{"compound": "Li4CrVTe2O12", "space_group": "P1, triclinic", "method": "DFT-r2SCAN", "electron effective mass at 20° from [1−10] [mₑ]": 1.8, "electron effective mass at 17° from [110] [mₑ]": 2.4, "effective electron mass at 5° to the ab-plane normal [mₑ]": 9.2}
{"compound": "orthorhombic tantalum(V) nitride", "method": "r²SCAN0", "highest zone-center phonon frequency with LO-TO splitting [cm⁻¹]": 1000}
{"compound": "BiAlO3", "space_group": "R3m, rhombohedral", "method": "DFT-r2SCAN", "ordinary index of refraction n_o (E ⊥ c)": 2.328, "refractive index for light polarized along the c axis": 2.253}
{"compound": "CrN2 (chromium dinitride)", "space_group": "P63/mmc, hexagonal", "method": "DFT-r2SCAN", "lowest optical-branch frequency at the BZ center (negative for an imaginary mode) [cm⁻¹]": 226.2}
{"compound": "KAuO2", "space_group": "Pmmm", "system": "electrons", "method": "HSE06 with spin–orbit coupling", "thermopower S with 1e+18 carriers/cm³ at 900 K [uV/K]": -718, "thermopower S with 1e+19 carriers/cm³ at 900 K [uV/K]": -520, "thermopower S with 1e+20 carriers/cm³ at 900 K [uV/K]": -326, "thermopower S with 1e+21 carriers/cm³ at 900 K [uV/K]": -156}
{"compound": "Mg2CdSe3", "space_group": "Cc", "system": "Cd and Mg on each other's sites, charge: 0", "method": "r²SCAN+rVV10", "formation energy of a pair of neighbouring anti-site defects [eV]": 0.01}
{"compound": "CsCl-type LaIn", "space_group": "Pm-3m", "system": "neutral La vacancy, 32-atom cell, In-rich", "method": "OFR2", "remark": "doubtful", "formation enthalpy [eV]": 0.90}
{"compound": "HgZn2S3", "space_group": "Cc", "method": "r²SCAN+rVV10", "density ρ [g/cm³]": 5.59, "decomposition energy ΔE_d (compound minus competing phases) [meV per atom]": 21, "cohesive energy [eV/atom]": 2.93}
{"compound": "Tl2CeU2Se6", "space_group": "C2/m, monoclinic", "method": "r²SCAN+rVV10", "volume [Å³/atom]": 32.6}
{"compound": "K2MoCl4Br2", "space_group": "I4/mmm", "method": "DFT-PBEsol", "enthalpy of formation [eV/atom]": -1.38}
{"compound": "Pb2Bi2S5", "system": "two-dimensional structure, two monolayers stacked with a 180° twist, sulfur above deeper-lying sulfur", "method": "DFT-HSE06", "calculated minimum vertical band gap [eV]": 1.299}
{"compound": "Ag2SnTeO6", "space_group": "C2/m, monoclinic", "method": "DFT-r2SCAN", "distance to the convex hull [meV per atom]": 71, "cohesive energy [eV/atom]": 3.80, "density ρ [g/cm³]": 7.72, "formation enthalpy with spin-orbit coupling [eV/atom]": -0.954}
{"compound": "BiMg2InO6", "space_group": "R3", "method": "DFT-r2SCAN", "ε(0)": 11.8}
{"compound": "LiTlHPO3", "space_group": "C2, monoclinic", "method": "r²SCAN+rVV10 shifted to the HSE06 gap", "real part of the refractive index for E ∥ b at 589 nm": 1.88, "index of refraction at 589 nm along a principal axis tilted 12° from a": 1.90, "refractive index (589 nm, 12° from c)": 1.92}
{"compound": "Nb3Ge5As", "space_group": "C2, monoclinic", "method": "PET-MAD-S 1.6 (machine-learned potential)", "volume [Å³/atom]": 16.2}
{"compound": "Nb5CrCN5", "space_group": "Pm", "system": "Ta substituting for Nb (site 2 of 5), 1 in 10", "method": "optB88-vdW", "remark": "not the ground state", "electronic DOS in a window of about ±0.4 eV centered on the Fermi energy [states/eV per atom]": 0.424, "spin polarization near the Fermi level [%]": 5.60, "total spin moment per cell [μ_B]": 5.882, "highest spin magnetic moment among all atomic sites [μ_B]": 2.784}
{"compound": "K4La3PaS8", "space_group": "R-3m, rhombohedral", "method": "r²SCAN+rVV10", "largest on-site spin moment (sphere-integrated) [μ_B]": 1.16}
{"compound": "GeTe2 (germanium ditelluride)", "space_group": "I-42d, tetragonal", "system": "(103) facet", "method": "r²SCAN+rVV10", "specific surface energy [J m-2]": 0.42}
{"compound": "Sr2GaAlSe5", "space_group": "Cmc21", "system": "Si on Al's site", "method": "r²SCAN+rVV10 with HSE06 band edges", "no-phonon line energy for electron trapping by the defect in charge state +1 [eV]": 1.14, "structural relaxation energy after a defect of charge +1 captures an electron [eV]": 0.71, "average phonon energy for electron capture in charge state +1 [meV]": 21, "HR factor S, lower limit (e⁻ capture, charge state +1)": 34.0, "classical barrier for electron capture by multiphonon emission at a center of charge +1 [eV]": 0.06}
{"compound": "Be3Zn5S5Se3", "space_group": "P3m1", "method": "DFT-PBEsol", "remark": "without LO-TO splitting", "maximum zone-center phonon frequency (no LO-TO splitting) [cm⁻¹]": 621}
{"compound": "ZnInGaO4 (indium gallium zinc oxide)", "space_group": "R3m, rhombohedral", "system": "substitutional yttrium impurity at the zinc site (Y_Zn)", "method": "DD-RSH-CAM", "remark": "further charges may be stable", "donor level (+/0) above E_v [eV]": 4.44, "donor level (+/0) below E_c [eV]": 0.03}
{"compound": "NaAg2ScCl6", "space_group": "R3, rhombohedral", "method": "DFT-r2SCAN", "enthalpy of formation [eV/atom]": -1.65}
{"compound": "BaN3Cl", "space_group": "P21/m, monoclinic", "method": "DFT-PBEsol", "enthalpy of formation [eV/atom]": -1.04}
{"compound": "LaPd", "space_group": "P63/mmc, hexagonal", "method": "DFT-r2SCAN", "density ρ [g/cm³]": 7.579, "average distance from each atom to its closest neighbor [angstrom]": 2.962, "cell length a [angstrom]": 4.640, "c [angstrom]": 5.766, "⟨d_NN⟩ (Pd site, 8-fold coordination) [angstrom]": 3.002}
{"compound": "C10H6Ga2F4N4", "space_group": "C2/m, monoclinic", "system": "ε_[001] = +3%, uniaxial", "method": "HSE06+BSE", "E_B of the lowest-lying direct exciton [eV]": 1.505, "lowest bright exciton energy [eV]": 3.635, "589 nm refractive index with excitonic contributions included": 1.841}
{"compound": "Sc2MnAg", "space_group": "P4/mmm, tetragonal", "method": "DFT-r2SCAN", "shear elastic modulus [GPa]": 33.2, "Young modulus [GPa]": 86.6, "Poisson's coefficient ν": 0.30, "density ρ [g/cm³]": 5.34, "inverse volume compressibility [GPa]": 74.0, "elastic anisotropy index Aᵁ": 0.76}
{"compound": "Ir5Pd", "space_group": "P4/mmm", "method": "PET-OMat-S (machine-learned potential)", "remark": "without LO-TO splitting", "maximum zone-center phonon frequency (no LO-TO splitting) [cm⁻¹]": 191}
{"compound": "SmRhSi3", "space_group": "I4mm, tetragonal", "method": "DFT-r2SCAN", "nearest-neighbour bond length d(Rh–Si) [angstrom]": 2.34, "nearest-neighbour bond length d(Sm–Si) [angstrom]": 3.08}
{"compound": "CdAlSbTe", "space_group": "R3m, rhombohedral", "method": "r²SCAN+rVV10", "distance to the convex hull [meV per atom]": 15, "cohesive energy [eV/atom]": 2.96, "density ρ [g/cm³]": 5.11, "formation enthalpy with spin-orbit coupling [eV/atom]": -0.358}
{"compound": "LaRh4Ir2", "space_group": "I4/mmm, tetragonal", "method": "DFT-r2SCAN", "bare intraband plasma frequency ħω_p [eV]": 4.85, "smallest principal Drude plasma energy ħω_p [eV]": 4.33, "ħω of the lowest plasmon [eV]": 9.34, "LSPR quality factor −ε′/ε″ (λ = 633 nm)": 0.28, "solar absorptance of an opaque sample [%]": 30, "luminous transmittance of a 10 nm thick film [%]": 15}
{"compound": "ScInSb2Se2Te4", "space_group": "Pm, monoclinic", "method": "r²SCAN+D3(BJ)", "electronic DOS in a window of about ±0.2 eV centered on the Fermi energy [states/eV per atom]": 0.072}
{"compound": "Ti5Co6Zn", "space_group": "Immm, orthorhombic", "method": "DFT-r2SCAN", "enthalpy of formation [eV/atom]": -0.38}